{"formula": "Ga3P2Sb", "sg": "P3m1", "xc": "PET-OMAD-S (machine-learned potential)", "lowest optical phonon frequency at Γ (imaginary shown as negative) [cm^-1]": 50.42, "directionally averaged linear coefficient of thermal expansion (CTE) at room temperature [10⁻⁶/K]": 4.241, "linear thermal expansivity normal to the c-axis at room temperature [10⁻⁶/K]": 5.629, "linear expansion coefficient α∥c at room temperature [10⁻⁶/K]": 1.464, "Grüneisen coefficient at a temperature of 300 K": 0.505, "molar heat capacity at constant pressure and 300 K [J/(mol K)]": 136.50}
{"formula": "sodium indium sulfide (NaInS2)", "sg": "R-3m, rhombohedral", "xc": "PET-OMAD-S (machine-learned potential)", "lowest optical phonon frequency at Γ (imaginary shown as negative) [cm^-1]": 121.2, "directionally averaged linear coefficient of thermal expansion (CTE) at room temperature [10⁻⁶/K]": 21.22, "linear thermal expansivity normal to the c-axis at room temperature [10⁻⁶/K]": 18.96, "linear expansion coefficient α∥c at room temperature [10⁻⁶/K]": 25.73, "Grüneisen coefficient at a temperature of 300 K": 1.588, "molar heat capacity at constant pressure and 300 K [J/(mol K)]": 96.32}
{"formula": "C2 Hf2 N1 Ti1", "sg": "P-3m1, trigonal", "xc": "PBEsol", "lowest optical phonon frequency at Γ (imaginary shown as negative) [cm^-1]": 107.4, "directionally averaged linear coefficient of thermal expansion (CTE) at room temperature [10⁻⁶/K]": 5.632, "linear thermal expansivity normal to the c-axis at room temperature [10⁻⁶/K]": 5.728, "linear expansion coefficient α∥c at room temperature [10⁻⁶/K]": 5.441, "Grüneisen coefficient at a temperature of 300 K": 1.622, "molar heat capacity at constant pressure and 300 K [J/(mol K)]": 112.38}